DFT results

[r²SCAN] ZnAg3(0001) slab in P6_3/mmc, 9.3 Å film: surface energy per unit area = 0.9 J m⁻²
[PBE+D3(BJ)] monoclinic gallium(III) selenide(010) slab, 11.7 Å film: surface energy per unit area = 0.5 J m⁻²
[GGA-PBEsol] HfN (hafnium nitride) in P6_3/mmc, (10-10)-oriented surface, 5.5 Å film (remark: doubtful: it includes the strain energy of another functional's geometry): surface energy per unit area = 2.3 J m⁻²
[r2SCAN+rVV10] VOF3 in Cc, (20-1) surface: surface energy per unit area = 0.2 J m⁻²
[r2SCAN+rVV10] SrAgAs in P63/mmc, (10-12) surface: surface energy per unit area = 0.9 J m⁻²
[PET-OMat-S (machine-learned potential)] LaFe2AsN in Cmcm, (100) surface, 7.7 Å film: surface energy per unit area = 1.4 J m⁻²
[GGA-PBE] Os2Be(112) slab in I4/mcm: surface energy per unit area = 3.0 J m⁻²
[GGA-PBEsol] Li9Al4(001) slab in C2/m, 10.3 Å film: surface energy per unit area = 0.8 J m⁻²
[GGA-PBEsol] Ca2P(10-11) slab in R-3m, 7.1 Å film: surface energy per unit area = 0.6 J m⁻²
[r2SCAN+rVV10] α-Zr2N2S(01-13) slab: surface energy per unit area = 1.6 J m⁻²
[r²SCAN] BaCuSb(10-10) slab in P6_3/mmc: surface energy per unit area = 0.6 J m⁻²
[PET-OMat-S (machine-learned potential)] In2Ga2AlP5 in Cm, (010) surface, 6.0 Å film: surface energy per unit area = 0.7 J m⁻²
[r2SCAN+rVV10] Cu2Sn(0001) slab in P6_3/mmc: surface energy per unit area = 0.2 J m⁻²
[PW91] β1-NiZn in P4/mmm, (110) surface, 9.4 Å film (remark: doubtful: it includes the strain energy of another functional's geometry): surface energy per unit area = 1.6 J m⁻²
[GGA-PBE] rock salt scandium antimonide(001) slab in Fm-3m, 11.8 Å film: surface energy per unit area = 0.5 J m⁻²
[DFT-LDA] TiNiAl4(010) slab in Amm2, 7.8 Å film (remark: doubtful: it includes the strain energy of another functional's geometry): surface energy per unit area = 1.8 J m⁻²
[r²SCAN] Si3C2Ge(100) slab in I-4m2, 4.9 Å film (remark: doubtful: it includes the strain energy of another functional's geometry): surface energy per unit area = 1.6 J m⁻²
[r²SCAN] NiRhP(111) slab in P4/nmm, no spin: surface energy per unit area = 1.6 J m⁻²
[r2SCAN+rVV10] Ir4Hg2B3(001) slab in Amm2, another cut (remark: perhaps lowered by a distortion): surface energy per unit area = 0.8 J m⁻²
[rev-vdW-DF2] HgSnF6(01-12) slab in R-3: surface energy per unit area = 0.3 J m⁻²
[revPBE] Ga5AsSb4(100) slab in I-4m2, 4.3 Å film (remark: doubtful: it includes the strain energy of another functional's geometry): surface energy per unit area = 0.3 J m⁻²
[DFT-LDA] WNb(010) slab in Cmmm, 18.2 Å film (remark: doubtful: it includes the strain energy of another functional's geometry): surface energy per unit area = 3.0 J m⁻²
[GGA-PBEsol] TaMo2(001) slab in Cmcm, 9.0 Å film: surface energy per unit area = 3.1 J m⁻²
[GGA-PBE] anti-NiAs-type niobium nitride(10-10) slab, 5.2 Å film: surface energy per unit area = 2.1 J m⁻²